Simulation summary

1. Y2GeCl2 (space group R-3m, #166): r2SCAN+D3(BJ) unit cell volume (hexagonal axes, 15 atoms) 393.4 Å³
2. gadolinium vanadium germanide GdV6Ge6 (space group P6/mmm, #191): r2SCAN unit cell volume (13 atoms) 200.2 Å³
3. NaAlSnTeSe3 (space group P1, #1): r2SCAN conventional cell volume 221.2 Å³, number of formula units Z 1, volume per atom 31.59 Å³
4. CaGaGeH (space group P3m1, #156): PBE conventional cell volume (4 atoms) 71.60 Å³